Simulation summary

With r²SCAN, we obtain for the (001) surface of CrPd5As [P4/mmm] (ending in half a plane of As over 2 Pd) an E_vac − EF of 5.0 eV. Calculations on the LaPdSb2 (101) surface [P4/nmm, #129] (Sb termination above PdSb) with r2SCAN+rVV10 yield an E_vac − EF of 4.5 eV. With r²SCAN, we obtain for the hcp Zr (10-13) surface an E_vac − EF of 3.5 eV. In the lab, Zr (P63/mmc) shows a work function of 4.12 eV (thermionic emission). Calculations on the CaScSe2 (10-10) surface [R-3m, #166] (d_slab = 5.7 Å) with r2SCAN+SOC yield an E_vac − EF of 3.4 eV. With r²SCAN, we obtain for the (11-22) surface of Zr5GaSb3 [P63/mcm] an E_vac − EF of 3.9 eV. Calculations on a neutral Se-on-Cu antisite in a sheet of Cu2Sb2Se5 (36-atom cell) with GGA-PBEsol (remark: doubtful) yield an E_vac − EF of 5.4 eV. With LDA, we obtain for the MgPd2Cu (110) surface [Fm-3m, #225] (d_slab = 10.7 Å) an E_vac − EF of 4.6 eV. Calculations on the A15 Nb3Ir (111) surface (3 Nb termination above Ir) with r²SCAN yield an E_vac − EF of 3.7 eV. Calculations on the La2Pd4GaSi3 (001) surface [P-4m2, #115] (half a plane of La termination above Pd) with r²SCAN yield an E_vac − EF of 2.2 eV. Calculations on the Ti5NbBi2 (110) surface [P-4m2, #115] (2 Bi termination above 2 Ti) with r²SCAN yield an E_vac − EF of 4.3 eV. With r²SCAN, we obtain for the CeSn3 (100) surface [Pm-3m, #221] (2 Sn termination above CeSn) an E_vac − EF of 4.5 eV. With r²SCAN, we obtain for the (101) surface of MgPt7Ge2 [I4/mmm] (ending in half a plane of Pt over Mg) an E_vac − EF of 4.6 eV. With r²SCAN, we obtain for the B19 TiPt (100) surface (TiPt termination above TiPt) an E_vac − EF of 4.1 eV. With HSE, we obtain for the Pd2AgCuIn (11-20) surface [R3m, #160] (d_slab = 4.3 Å) (remark: doubtful: the k-mesh, or the interpolation on it, may be too coarse) an E_vac − EF of 4.3 eV. Calculations on the IrCo2Cu2Al5 (010) surface [C2/m, #12] (d_slab = 4.0 Å) with r²SCAN yield an E_vac − EF of 4.5 eV. With AM05, we obtain for the neutral V_S defect (next to 1 Ni and 2 Ta) in a sheet of NiTa2S6 (27-atom simulation cell) an E_vac − EF of 5.5 eV. Calculations on the Hf2Ta2C3 (31-1) surface [C2/m, #12] with r²SCAN yield an E_vac − EF of 3.8 eV. With r²SCAN, we obtain for the PaN (110) surface [Fm-3m, #225] (PaN termination above PaN) an E_vac − EF of 2.6 eV. With r²SCAN, we obtain for the NaCl-type NpP (110) surface (NpP termination above NpP) an E_vac − EF of 3.0 eV. With r²SCAN, we obtain for the Sr4Mg3Ag (001) surface [P4/mmm, #123] (Mg termination above Sr, Mg, Sr and Mg) an E_vac − EF of 3.3 eV. Calculations on the Ta2NbRe2 (001) surface [I4/mmm, #139] with r²SCAN yield an E_vac − EF of 4.2 eV. With r²SCAN, we obtain for the (100) surface of DyCr4Al8 [I4/mmm] (ending in Al over Al and 4 Cr) an E_vac − EF of 4.6 eV. Calculations on the SrMg2Zn2In2 (11-20) surface [R-3m, #166] (d_slab = 4.6 Å) with GGA-PBEsol yield an E_vac − EF of 3.8 eV. With r²SCAN, we obtain for the Mg2Ir5SiB2 (210) surface [P4/mbm, #127] (MgIrSi (out of Mg2Ir3Si) termination above Mg) an E_vac − EF of 4.6 eV. With GGA-PBEsol, we obtain for the YSc2Hf3N6 (010) surface [C2/m, #12] (d_slab = 14.4 Å) an E_vac − EF of 2.8 eV. Calculations on the NiGe (100) surface [P2_13, #198] (treated as non-magnetic) with r²SCAN yield an E_vac − EF of 4.6 eV. With GGA-PBEsol, we obtain for the (10-12) surface of niccolite (NiAs) (treated as non-magnetic) an E_vac − EF of 5.0 eV. Calculations on the PtSi2 (210) surface [Fm-3m, #225] with r²SCAN yield an E_vac − EF of 4.9 eV. Calculations on the Ti6CO3N2 (001) surface [C2/m, #12] (N termination above Ti, O, Ti and N) with r²SCAN yield an E_vac − EF of 3.5 eV. Calculations on the Zr6MnSe2 (10-10) surface [P-62m, #189] (Zr termination above Se, Zr and Zr2Mn) with r²SCAN yield an E_vac − EF of 3.4 eV. With r2SCAN+rVV10, we obtain for the Ba3Pd2Sb4 (100) surface [C2/m, #12] (Ba termination above Sb) an E_vac − EF of 2.4 eV. With LDA, we obtain for the La2Ir2Si (11-1) surface [C2/c, #15] an E_vac − EF of 3.1 eV.